Calculations on C12H10Cl2N2Zn (space group P-1, #2) with r2SCAN+rVV10 yield an energy above the ground-state hull of 200 meV/atom, a crystal binding energy relative to isolated atoms of 4.97 eV atom⁻¹ and a density ρ of 1.82 g/cm³.
With r2SCAN with HSE06 band edges, we obtain for an As-site vacancy in Zn2Sn2AsP3 (space group C2, #5) (in the growth that favours it most) a formation energy with the Fermi level at midgap of 1.27 eV.
Calculations on holes in CaAuBi (space group F-43m) with HSE06 + spin-orbit coupling yield a highest power factor normalised by the relaxation time at room temperature of 0.83 ×10¹⁰ W/(m K² s), a highest power factor normalised by the relaxation time at 600 K of 3.1 ×10¹⁰ W/(m K² s) and a highest power factor normalised by the relaxation time at 900 K of 6.7 ×10¹⁰ W/(m K² s).
Calculations on NiAgPd2In2 (space group P3m1) (+2% biaxial strain in the (11-20) plane) with r2SCAN meta-GGA yield a mean density of states in a window of roughly ±0.2 eV centred on E_F of 0.431 states/eV per atom, a ΔE vs. the undeformed cell of 7.741 meV/atom and an average in-plane stress (tensile positive) of 3.548 GPa.